Computed values

Os4Ni2Ca2KP6 (space group I4/mmm)
functional: r²SCAN
mean surface energy of the equilibrium shape: 0.78 J/m²
share of the equilibrium shape on its main form of face: 60 %
flatness of the equilibrium shape: 3.51
elongation of the equilibrium shape: 1
sphericity of the equilibrium shape: 0.73
formation energy of a 5 nm particle: -0.575 eV per atom